Computed values

Formula & Space group & System & Method & Remark & Result \\
\hline
SnCr4Te8 & #166 & - & r2SCAN+rVV10 & - & elastic stiffness C11 70.1 GPa; elastic stiffness C12 21.7 GPa; elastic stiffness C13 24.4 GPa; elastic stiffness C33 35.2 GPa; elastic stiffness C44 19.8 GPa; elastic stiffness C14 -7.4 GPa \\
perovskite barium zirconium sulfide & #62 & vacant S site, site 4c at 0.5 0.25 0.56 & r2SCAN+rVV10 with HSE06 band edges & further charges may be stable & ε(+2/+1) − Ev 1.80 eV; Ec − ε(+2/+1) 0.00 eV; ε(+1/0) − Ev 1.81 eV; donor ionization energy (+1/0) 0.00 eV \\
UPo3 & #11 & - & r2SCAN+rVV10 & One compound that might be among its lowest competing phases, U11Po20 (structure by analogy, space group P4, with 31 atoms in its primitive cell), went uncalculated, so the energy above the hull may be too low & E above hull 80 meV atom⁻¹ \\
Pd6Zn & R-3m & - & DFT (r2SCAN) & - & density of states at the Fermi energy 1.18 per eV per atom \\
Au4CaBa2Ge3 & #115 & - & DFT (r2SCAN) & - & Ba 5p PDOS per atom integrated over occupied states 6.0; occupied Ba 5p band center relative to the Fermi level -13.70 eV; Au 5d PDOS per atom integrated over occupied states 9.7; occupied Au 5d band center relative to the Fermi level -4.85 eV; Ge 4s PDOS per atom integrated over occupied states 1.7; occupied Ge 4s band center relative to the Fermi level -8.31 eV \\
Au(111) [Fm-3m] with a Ni2Ge(001) [Pnma] overlayer & - & - & r2SCAN+rVV10 & - & interfacial work of separation 2.88 J m-2; shortest film–substrate distance 2.52 angstrom; junction contact potential -0.433 eV \\
SnNiDy & #189 & - & DFT (r2SCAN) & - & ρλ product along the least favorable axis 38.4 ×10⁻¹⁶ Ω m² \\
In4Au2Pr & #62 & - & DFT (r2SCAN) & - & Pr 5d PDOS per atom integrated over occupied states 2.4; occupied Pr 5d band center relative to the Fermi level -2.48 eV; Au 5d PDOS per atom integrated over occupied states 9.5; occupied Au 5d band center relative to the Fermi level -5.30 eV; In 5s PDOS per atom integrated over occupied states 1.2; occupied In 5s band center relative to the Fermi level -5.81 eV \\
Zr2Hf2CN & #65 & - & PET-OMAD-S (machine-learned potential) & - & frequency of the lowest Γ-point optical mode (negative values denote imaginary frequencies) -138.5 cm-1 \\
TlCrSe2O8 & #147 & - & DFT (r2SCAN) & - & Curie-Weiss temperature θCW -2.4 K \\
Pt3Pd & #65 & - & DFT (r2SCAN) & - & net magnetization 0.18 μ_B/atom \\
AlAg2BS4 & #82 & Be replacing B, in the growth that favours it most & r2SCAN with HSE06 band edges & - & E_form (EF at midgap) -0.32 eV \\
molybdenum ditelluride (MoTe2) & #187 & - & r2SCAN+rVV10 & has imaginary modes & wavenumber of the most imaginary phonon mode -14 cm-1; highest lattice vibrational frequency 294 cm-1; maximum longitudinal phonon frequency at the Gamma point 294 cm-1 \\
Al2Ga2InAs5 & #44 & - & DFT (PBEsol) & doubtful & lattice thermal conductivity at room temperature, averaged over x, y and z 16.80 W/(m K); lattice thermal conductivity (κxx + κyy + κzz)/3 at room temperature with one isotope per element 16.90 W/(m K) \\
CaB6 & Pm-3m & - & r2SCAN with spin-orbit coupling & - & signed inversion gap at the r2SCAN level (positive if normal, negative if inverted) -0.07 eV \\
amorphous Ge49Te29Se22 & - & - & r2SCAN+rVV10 & a learned potential made the glass & isochoric specific heat capacity from harmonic phonons at 100 K 0.207 J/g·K; isochoric specific heat capacity from harmonic phonons at 150 K 0.240 J/g·K; isochoric specific heat capacity from harmonic phonons at 200 K 0.255 J/g·K; isochoric specific heat capacity from harmonic phonons at 250 K 0.262 J/g·K; isochoric specific heat capacity from harmonic phonons at room temperature 0.267 J/g·K; isochoric specific heat capacity from harmonic phonons at 400 K 0.271 J/g·K \\
Al2Ga6N7P & #156 & - & DFT (r2SCAN) & - & density of states N(E) averaged over approximately EF ± 0.4 eV 0.043 states/eV per atom \\
AuPtSr2N & #123 & - & DFT (r2SCAN) & - & position of the reflectivity dip 470 nm; reflectivity at the dip 35 % \\
Bi2Ge3Se6 & #160 & - & r2SCAN + SOC & The undoped crystal's own electrons and holes change the coefficient by 10 μV/K or more up to 10²⁰ per cm³ at 300 K, up to 10²¹ at 600 K and up to 10²¹ at 900 K, and the second set's often at heavier doping and lower temperature too. Those values, of which some even have their sign reversed, hang on the overlap, and on giving electrons and holes the same relaxation time. r2SCAN can close a real gap. HSE06 gives these bands no gap & intrinsic electron or hole concentration at room temperature 3.2e+20 cm⁻³; intrinsic electron or hole concentration at 600 K 3.8e+20 cm⁻³; intrinsic electron or hole concentration at 900 K 4.6e+20 cm⁻³ \\
zinc-blende indium(III) phosphide & - & Zn replacing In & hybrid DFT (HSE06) & shallow levels aren't counted & charge state stable across the entire band gap -1 e \\
Sb2TeSe2 & #160 & - & r2SCAN + SOC & The undoped crystal's own electrons and holes change the coefficient by 10 μV/K or more up to 10¹⁹ per cm³ at 600 K and up to 10²⁰ at 900 K, and the second set's often at heavier doping and lower temperature too. Those values hang on the gap, and on giving electrons and holes the same relaxation time. r2SCAN usually makes a gap too narrow. HSE06 gives these bands a gap of 0.32 eV & intrinsic electron or hole concentration at room temperature 5.9e+16 cm⁻³; intrinsic electron or hole concentration at 600 K 2.1e+18 cm⁻³; intrinsic electron or hole concentration at 900 K 1.1e+19 cm⁻³ \\
BaSr3SiGe3 & Pmm2 & - & DFT (PBEsol) & - & cell volume per atom 28.6 Å^3/atom \\
film of crystalline MoNb on amorphous HfO2, with 2 O/nm² at the interface & - & - & DFT (r2SCAN) & a learned potential made the glass & electrode work function (WF) after interface cleavage 4.738 eV; ideal work of separation with unrelaxed surfaces 2.752 J m-2 \\
Ag2TeO4 & Fddd & - & DFT (r2SCAN) & - & R(450 nm) 17 %; R(550 nm) 20 %; R(633 nm) 19 %; R(650 nm) 19 % \\